Calculated properties

When C₆H₈N₁₀O₁₀ (space group P1̄) is calculated with r2SCAN+rVV10, the mean atoms-in-molecules (AIM) charge on C is 1.12 e, the mean atoms-in-molecules (AIM) charge on H is 0.51 e, the mean atoms-in-molecules (AIM) charge on O is -0.65 e and the mean atoms-in-molecules (AIM) charge on N is -0.43 e.
We ran r2SCAN meta-GGA on Ag₂Zn₅Al (space group Pbam) and found that its mean atoms-in-molecules (AIM) charge on Ag is -0.51 e, its mean atoms-in-molecules (AIM) charge on Zn is 0.03 e and its mean atoms-in-molecules (AIM) charge on Al is 0.87 e.
We ran r2SCAN+rVV10 on Sr3SiAs4 (space group Pnma) and found that its mean atoms-in-molecules (AIM) charge on Sr is 1.42 e, its mean atoms-in-molecules (AIM) charge on Si is 1.09 e and its mean atoms-in-molecules (AIM) charge on As is -1.34 e.
We ran r2SCAN+rVV10 on Rb₃Y₃ThTe₈ (space group R3̄m) and found that its mean atoms-in-molecules (AIM) charge on Rb is 0.79 e, its mean atoms-in-molecules (AIM) charge on Y is 1.88 e, its mean atoms-in-molecules (AIM) charge on Th is 2.07 e and its mean atoms-in-molecules (AIM) charge on Te is -1.26 e.
When MgTaRuRh (space group F-43m) is calculated with r2SCAN meta-GGA, the mean atoms-in-molecules (AIM) charge on Mg is 1.59 e, the mean atoms-in-molecules (AIM) charge on Ta is 1.29 e, the mean atoms-in-molecules (AIM) charge on Ru is -1.38 e and the mean atoms-in-molecules (AIM) charge on Rh is -1.50 e.
We ran r2SCAN meta-GGA on LaTiPt2Zn (space group I-4m2) and found that its mean atoms-in-molecules (AIM) charge on La is 1.60 e, its mean atoms-in-molecules (AIM) charge on Ti is 1.44 e, its mean atoms-in-molecules (AIM) charge on Pt is -1.59 e and its mean atoms-in-molecules (AIM) charge on Zn is 0.14 e.
When Ta₂Pt₃Zn (space group P4/mmm) is calculated with r2SCAN meta-GGA, the mean atoms-in-molecules (AIM) charge on Ta is 1.23 e, the mean atoms-in-molecules (AIM) charge on Pt is -1.01 e and the mean atoms-in-molecules (AIM) charge on Zn is 0.57 e.
We ran r2SCAN+U+rVV10 on TlVSbI6 (space group P312) and found that its mean atoms-in-molecules (AIM) charge on Tl is 0.62 e, its mean atoms-in-molecules (AIM) charge on V is 1.23 e, its mean atoms-in-molecules (AIM) charge on Sb is 1.06 e and its mean atoms-in-molecules (AIM) charge on I is -0.49 e.
When La₅O₂NS₄ (space group C2/m) is calculated with r2SCAN meta-GGA, the mean atoms-in-molecules (AIM) charge on La is 1.96 e, the mean atoms-in-molecules (AIM) charge on O is -1.36 e, the mean atoms-in-molecules (AIM) charge on N is -1.71 e and the mean atoms-in-molecules (AIM) charge on S is -1.34 e.
We ran r2SCAN meta-GGA on WFe₂Pt₉ (space group P4/mmm) and found that its mean atoms-in-molecules (AIM) charge on W is 1.44 e, its mean atoms-in-molecules (AIM) charge on Fe is 1.01 e and its mean atoms-in-molecules (AIM) charge on Pt is -0.38 e.
We ran r2SCAN+U on Na₂V(CO₃)(PO₄) (space group P2₁) and found that its mean atoms-in-molecules (AIM) charge on Na is 0.90 e, its mean atoms-in-molecules (AIM) charge on V is 2.03 e, its mean atoms-in-molecules (AIM) charge on C is 2.32 e, its mean atoms-in-molecules (AIM) charge on P is 3.88 e and its mean atoms-in-molecules (AIM) charge on O is -1.43 e.
We ran r2SCAN meta-GGA on Rb₄KF₆ (space group R3̄c) and found that its mean atoms-in-molecules (AIM) charge on Rb is 0.90 e, its mean atoms-in-molecules (AIM) charge on K is 0.86 e and its mean atoms-in-molecules (AIM) charge on F is -0.74 e.
When Ba₄TiBi₄ (space group P4̄3n) is calculated with r2SCAN+rVV10, the mean atoms-in-molecules (AIM) charge on Ba is 1.30 e, the mean atoms-in-molecules (AIM) charge on Ti is 1.21 e and the mean atoms-in-molecules (AIM) charge on Bi is -1.60 e.
When Yb₂RhIrO₆ (space group C2/m) is calculated with r2SCAN meta-GGA, the mean atoms-in-molecules (AIM) charge on Yb is 2.03 e, the mean atoms-in-molecules (AIM) charge on Rh is 1.30 e, the mean atoms-in-molecules (AIM) charge on Ir is 1.50 e and the mean atoms-in-molecules (AIM) charge on O is -1.14 e.
When Ag₂In₂SiS₆ (space group Cc) is calculated with r2SCAN meta-GGA, the mean atoms-in-molecules (AIM) charge on Ag is 0.47 e, the mean atoms-in-molecules (AIM) charge on In is 1.35 e, the mean atoms-in-molecules (AIM) charge on Si is 2.71 e and the mean atoms-in-molecules (AIM) charge on S is -1.06 e.
We ran r2SCAN+rVV10 on C₁₆H₁₄O₂ (space group P2₁) and found that its mean atoms-in-molecules (AIM) charge on C is 0.09 e, its mean atoms-in-molecules (AIM) charge on H is 0.07 e and its mean atoms-in-molecules (AIM) charge on O is -1.17 e.
When Ba₂Ir₂ZnSn₃ (space group Cm) is calculated with r2SCAN meta-GGA, the mean atoms-in-molecules (AIM) charge on Ba is 1.25 e, the mean atoms-in-molecules (AIM) charge on Ir is -1.42 e, the mean atoms-in-molecules (AIM) charge on Zn is 0.15 e and the mean atoms-in-molecules (AIM) charge on Sn is 0.07 e.
When Sn5O2(PO4)2 (space group P-1) is calculated with r2SCAN meta-GGA, the mean atoms-in-molecules (AIM) charge on Sn is 1.44 e, the mean atoms-in-molecules (AIM) charge on P is 3.87 e and the mean atoms-in-molecules (AIM) charge on O is -1.49 e.
When Ti₂FeRh₅ (space group Pbam) is calculated with r2SCAN meta-GGA, the mean atoms-in-molecules (AIM) charge on Ti is 1.54 e, the mean atoms-in-molecules (AIM) charge on Fe is 0.58 e and the mean atoms-in-molecules (AIM) charge on Rh is -0.73 e.
We ran r2SCAN meta-GGA on Na6TeO6 (space group R-3) and found that its mean atoms-in-molecules (AIM) charge on Na is 0.86 e, its mean atoms-in-molecules (AIM) charge on Te is 3.29 e and its mean atoms-in-molecules (AIM) charge on O is -1.41 e.
We ran r2SCAN+U+rVV10 on CsAgVBr6 (space group C2) and found that its mean atoms-in-molecules (AIM) charge on Cs is 0.87 e, its mean atoms-in-molecules (AIM) charge on Ag is 0.67 e, its mean atoms-in-molecules (AIM) charge on V is 1.64 e and its mean atoms-in-molecules (AIM) charge on Br is -0.53 e.
When C14H13BClF2N3O (space group P-1) is calculated with r2SCAN+rVV10, the mean atoms-in-molecules (AIM) charge on F is -0.86 e.
We ran r2SCAN meta-GGA on Y4PtInGe4 (space group C2/m) and found that its mean atoms-in-molecules (AIM) charge on Y is 1.61 e, its mean atoms-in-molecules (AIM) charge on Pt is -1.54 e, its mean atoms-in-molecules (AIM) charge on In is -0.44 e and its mean atoms-in-molecules (AIM) charge on Ge is -1.12 e.
When Sr₂ZnPtO₆ (space group R3̄) is calculated with r2SCAN meta-GGA, the mean atoms-in-molecules (AIM) charge on Sr is 1.64 e, the mean atoms-in-molecules (AIM) charge on Zn is 1.45 e, the mean atoms-in-molecules (AIM) charge on Pt is 1.92 e and the mean atoms-in-molecules (AIM) charge on O is -1.11 e.